Compound, Space group, Theory, Remark, Result
ordered Ba0.5Sr1.5Sn, No. 26, r2SCAN + SOC, "The undoped crystal's own electrons and holes change the coefficient by 10 μV/K or more up to 10¹⁹ per cm³ at 600 K and up to 10²⁰ at 900 K, and the second set's often at heavier doping and lower temperature too. Those values, of which some even have their sign reversed, hang on the gap, and on giving electrons and holes the same relaxation time. r2SCAN usually makes a gap too narrow", "σ_c/τ (undoped, 300 K) 0.00022 ×10¹⁸ per Ω m s; σ_c/τ (undoped, 600 K) 0.042 ×10¹⁸ per Ω m s; σ_c/τ (undoped, 900 K) 0.32 ×10¹⁸ per Ω m s"
ZnWN2, P63/mmc, r2SCAN + SOC, "The undoped crystal's own electrons and holes change the coefficient by 10 μV/K or more up to 10¹⁸ per cm³ at 600 K and up to 10¹⁹ at 900 K, and the second set's often at heavier doping and lower temperature too. Those values, of which some even have their sign reversed, hang on the gap, and on giving electrons and holes the same relaxation time. r2SCAN usually makes a gap too narrow. HSE06 gives these bands a gap of 0.95 eV", "undoped electrical conductivity over relaxation time along the a axis at 600 K 0.063 ×10¹⁸ per Ω m s; undoped electrical conductivity over relaxation time along the a axis at 900 K 0.54 ×10¹⁸ per Ω m s; σ_c/τ (undoped, 300 K) 0.00024 ×10¹⁸ per Ω m s; σ_c/τ (undoped, 600 K) 0.074 ×10¹⁸ per Ω m s; σ_c/τ (undoped, 900 K) 0.64 ×10¹⁸ per Ω m s"
Mg2ZnN2, C2/m, r2SCAN + SOC, "The undoped crystal's own electrons and holes change the coefficient by 10 μV/K or more up to 10¹⁹ per cm³ at 900 K, and the second set's often at heavier doping and lower temperature too. Those values hang on the gap, and on giving electrons and holes the same relaxation time. r2SCAN usually makes a gap too narrow. HSE06 gives these bands a gap of 1.71 eV", "intrinsic σ/τ along the most conductive axis at 600 K 0.00072 ×10¹⁸ per Ω m s; intrinsic σ/τ along the most conductive axis at 900 K 0.036 ×10¹⁸ per Ω m s; relaxation-time-normalized conductivity at 600 K (undoped, second-highest principal value) 0.00054 ×10¹⁸ per Ω m s; relaxation-time-normalized conductivity at 900 K (undoped, second-highest principal value) 0.026 ×10¹⁸ per Ω m s; electrical conductivity divided by relaxation time (undoped, third-best conducting axis, 600 K) 0.00043 ×10¹⁸ per Ω m s; electrical conductivity divided by relaxation time (undoped, third-best conducting axis, 900 K) 0.022 ×10¹⁸ per Ω m s"
YbIn2Se4 (ytterbium indium selenide), No. 66, r2SCAN + SOC, "The undoped crystal's own electrons and holes change the coefficient by 10 μV/K or more up to 10²¹ per cm³ at 300 K, up to 10²¹ at 600 K and up to 10²¹ at 900 K, and the second set's often at heavier doping and lower temperature too. Those values, of which some even have their sign reversed, hang on the overlap, and on giving electrons and holes the same relaxation time. r2SCAN can close a real gap. HSE06 gives these bands a gap of 0.88 eV; The holes are so heavy that they may hop rather than move in bands, which the calculation assumes", "σ_c/τ (undoped, 300 K) 9.7 ×10¹⁸ per Ω m s; σ_c/τ (undoped, 600 K) 14 ×10¹⁸ per Ω m s; σ_c/τ (undoped, 900 K) 16 ×10¹⁸ per Ω m s"
ordered Ba0.5Sr1.5Ge, No. 26, HSE06 + SOC, -, undoped electrical conductivity over relaxation time along the a axis at 300 K 8.5e-05 ×10¹⁸ per Ω m s; undoped electrical conductivity over relaxation time along the a axis at 600 K 0.040 ×10¹⁸ per Ω m s; undoped electrical conductivity over relaxation time along the a axis at 900 K 0.41 ×10¹⁸ per Ω m s; intrinsic b-axis conductivity per unit relaxation time (σ_b/τ) at T = 300 K 1.3e-05 ×10¹⁸ per Ω m s; intrinsic b-axis conductivity per unit relaxation time (σ_b/τ) at T = 600 K 0.0074 ×10¹⁸ per Ω m s; intrinsic b-axis conductivity per unit relaxation time (σ_b/τ) at T = 900 K 0.091 ×10¹⁸ per Ω m s
ordered CdTe0.25S0.75, No. 160, r2SCAN + SOC, "The undoped crystal's own electrons and holes change the coefficient by 10 μV/K or more up to 10¹⁹ per cm³ at 300 K, up to 10¹⁹ at 600 K and up to 10²⁰ at 900 K, and the second set's often at heavier doping and lower temperature too. Those values, of which some even have their sign reversed, hang on the gap, and on giving electrons and holes the same relaxation time. r2SCAN usually makes a gap too narrow. HSE06 gives these bands a gap of 0.37 eV", undoped conductivity σ divided by scattering time τ at 300 K 0.49 ×10¹⁸ per Ω m s; undoped conductivity σ divided by scattering time τ at 600 K 1.4 ×10¹⁸ per Ω m s; undoped conductivity σ divided by scattering time τ at 900 K 2.6 ×10¹⁸ per Ω m s
GeP2S6, No. 146, r2SCAN + SOC, "The undoped crystal's own electrons and holes change the coefficient by 10 μV/K or more up to 10¹⁸ per cm³ at 900 K, and the second set's often at heavier doping and lower temperature too. Those values hang on the gap, and on giving electrons and holes the same relaxation time. r2SCAN usually makes a gap too narrow. HSE06 gives these bands a gap of 1.79 eV", undoped conductivity σ divided by scattering time τ at 600 K 0.00013 ×10¹⁸ per Ω m s; undoped conductivity σ divided by scattering time τ at 900 K 0.011 ×10¹⁸ per Ω m s
FeGeSe, No. 14, r2SCAN + SOC, "The undoped crystal's own electrons and holes change the coefficient by 10 μV/K or more up to 10²⁰ per cm³ at 600 K and up to 10²⁰ at 900 K, and the second set's often at heavier doping and lower temperature too. Those values, of which some even have their sign reversed, hang on the gap, and on giving electrons and holes the same relaxation time. r2SCAN usually makes a gap too narrow", "electrical conductivity divided by relaxation time (undoped, third-best conducting axis, 300 K) 0.00025 ×10¹⁸ per Ω m s; electrical conductivity divided by relaxation time (undoped, third-best conducting axis, 600 K) 0.092 ×10¹⁸ per Ω m s; electrical conductivity divided by relaxation time (undoped, third-best conducting axis, 900 K) 0.76 ×10¹⁸ per Ω m s"
Ba3Si2As4, No. 15, r2SCAN + SOC, "The undoped crystal's own electrons and holes change the coefficient by 10 μV/K or more up to 10¹⁹ per cm³ at 900 K, and the second set's often at heavier doping and lower temperature too. Those values hang on the gap, and on giving electrons and holes the same relaxation time. r2SCAN usually makes a gap too narrow. HSE06 gives these bands a gap of 1.32 eV", "intrinsic σ/τ along the most conductive axis at 600 K 0.00073 ×10¹⁸ per Ω m s; intrinsic σ/τ along the most conductive axis at 900 K 0.034 ×10¹⁸ per Ω m s; relaxation-time-normalized conductivity at 600 K (undoped, second-highest principal value) 0.00067 ×10¹⁸ per Ω m s; relaxation-time-normalized conductivity at 900 K (undoped, second-highest principal value) 0.032 ×10¹⁸ per Ω m s; electrical conductivity divided by relaxation time (undoped, third-best conducting axis, 600 K) 0.00020 ×10¹⁸ per Ω m s; electrical conductivity divided by relaxation time (undoped, third-best conducting axis, 900 K) 0.012 ×10¹⁸ per Ω m s"
CrP2 (chromium phosphide), No. 12, HSE06 + SOC, -, "electrical conductivity divided by relaxation time (undoped, third-best conducting axis, 300 K) 49 ×10¹⁸ per Ω m s; electrical conductivity divided by relaxation time (undoped, third-best conducting axis, 600 K) 49 ×10¹⁸ per Ω m s; electrical conductivity divided by relaxation time (undoped, third-best conducting axis, 900 K) 50 ×10¹⁸ per Ω m s"
AgYSeS, No. 4, HSE06 + SOC, -, "intrinsic σ/τ along the most conductive axis at 900 K 2.4e-05 ×10¹⁸ per Ω m s; relaxation-time-normalized conductivity at 900 K (undoped, second-highest principal value) 2e-05 ×10¹⁸ per Ω m s; electrical conductivity divided by relaxation time (undoped, third-best conducting axis, 900 K) 1.7e-05 ×10¹⁸ per Ω m s"
LiYCu2P2 (lithium yttrium copper phosphide), No. 164, r2SCAN + SOC, "The undoped crystal's own electrons and holes change the coefficient by 10 μV/K or more up to 10²⁰ per cm³ at 300 K, up to 10²¹ at 600 K and up to 10²¹ at 900 K, and the second set's often at heavier doping and lower temperature too. Those values, of which some even have their sign reversed, hang on the overlap, and on giving electrons and holes the same relaxation time. r2SCAN can close a real gap. HSE06 gives these bands no gap", "undoped electrical conductivity over relaxation time along the a axis at 300 K 63 ×10¹⁸ per Ω m s; undoped electrical conductivity over relaxation time along the a axis at 600 K 65 ×10¹⁸ per Ω m s; undoped electrical conductivity over relaxation time along the a axis at 900 K 68 ×10¹⁸ per Ω m s; σ_c/τ (undoped, 300 K) 76 ×10¹⁸ per Ω m s; σ_c/τ (undoped, 600 K) 78 ×10¹⁸ per Ω m s; σ_c/τ (undoped, 900 K) 81 ×10¹⁸ per Ω m s"
Cu3AsS4, No. 121, HSE06 + SOC, -, "undoped electrical conductivity over relaxation time along the a axis at 600 K 0.0082 ×10¹⁸ per Ω m s; undoped electrical conductivity over relaxation time along the a axis at 900 K 0.16 ×10¹⁸ per Ω m s; σ_c/τ (undoped, 600 K) 0.0065 ×10¹⁸ per Ω m s; σ_c/τ (undoped, 900 K) 0.12 ×10¹⁸ per Ω m s"
Ba2Bi2O7, Imma, r2SCAN + SOC, "The undoped crystal's own electrons and holes change the coefficient by 10 μV/K or more up to 10¹⁸ per cm³ at 600 K and up to 10²⁰ at 900 K, and the second set's often at heavier doping and lower temperature too. Those values, of which some even have their sign reversed, hang on the gap, and on giving electrons and holes the same relaxation time. r2SCAN usually makes a gap too narrow. HSE06 gives these bands a gap of 1.47 eV", undoped conductivity σ divided by scattering time τ at 600 K 0.020 ×10¹⁸ per Ω m s; undoped conductivity σ divided by scattering time τ at 900 K 0.26 ×10¹⁸ per Ω m s
rhombohedral MoS2, -, r2SCAN + SOC, "The undoped crystal's own electrons and holes change the coefficient by 10 μV/K or more up to 10¹⁸ per cm³ at 900 K, and the second set's often at heavier doping and lower temperature too. Those values hang on the gap, and on giving electrons and holes the same relaxation time. r2SCAN usually makes a gap too narrow. HSE06 gives these bands a gap of 1.41 eV", undoped conductivity σ divided by scattering time τ at 600 K 0.00058 ×10¹⁸ per Ω m s; undoped conductivity σ divided by scattering time τ at 900 K 0.027 ×10¹⁸ per Ω m s
GeS, No. 11, r2SCAN + SOC, "The undoped crystal's own electrons and holes change the coefficient by 10 μV/K or more up to 10¹⁹ per cm³ at 600 K and up to 10¹⁹ at 900 K, and the second set's often at heavier doping and lower temperature too. Those values hang on the gap, and on giving electrons and holes the same relaxation time. r2SCAN usually makes a gap too narrow. HSE06 gives these bands a gap of 0.47 eV", "intrinsic σ/τ along the most conductive axis at 300 K 0.019 ×10¹⁸ per Ω m s; intrinsic σ/τ along the most conductive axis at 600 K 0.50 ×10¹⁸ per Ω m s; intrinsic σ/τ along the most conductive axis at 900 K 2.0 ×10¹⁸ per Ω m s; relaxation-time-normalized conductivity at 300 K (undoped, second-highest principal value) 0.019 ×10¹⁸ per Ω m s; relaxation-time-normalized conductivity at 600 K (undoped, second-highest principal value) 0.46 ×10¹⁸ per Ω m s; relaxation-time-normalized conductivity at 900 K (undoped, second-highest principal value) 1.7 ×10¹⁸ per Ω m s"